Simulation summary

Formula, Symmetry, System, Functional, Median free path (heat carriers) [nm], Median speed (heat carriers) [km/s], Median lifetime (heat carriers) [ps]
ZnNiGeO4, P4_122, evaluated at temperature T = 300 K, r²SCAN+U, 180, 3.7, 36
CaO (quicklime), -, evaluated at temperature T = 600 K, DFT (r2SCAN), 13, 4.6, 2.8
BaAu2GeSe4, I222, evaluated at temperature T = 300 K, r²SCAN+rVV10, 9.7, 1.1, 9.0
RbLaW2O8 (rubidium lanthanum tungstate), C2/m, evaluated at temperature T = 600 K, DFT (r2SCAN), 8.5, 2.1, 4.0
Ba3WO6, R-3, at 300 K, DFT (r2SCAN), 44, 2.0, 19
double perovskite La2MgZrO6, -, evaluated at temperature T = 300 K, DFT (r2SCAN), 55, 3.1, 15
PtGeS3, C2/m, at 300 K, r²SCAN+rVV10, 90, 2.8, 27
WMoSe2S2, P3m1, evaluated at temperature T = 600 K, r²SCAN+rVV10, 88, 2.9, 22
CaFeSn2O6, P4_2/nmc, evaluated at temperature T = 300 K, r²SCAN+U, 33, 3.5, 10
TbBi2O4I, P4/mmm, at 300 K, DFT (r2SCAN), 19, 1.9, 11
orthorhombic erbium orthoferrite, -, evaluated at temperature T = 300 K, r²SCAN+U, 54, 2.9, 15
LuBi2O4Br, P4/mmm, at 600 K, DFT (r2SCAN), 12, 2.1, 5.9